r2SCAN meta-GGA gives trigonal RuPdBaO₆ (No. 149) a Re(ε) at 633 nm of 5.7 and an imaginary part of the dielectric function at 633 nm of 8.0.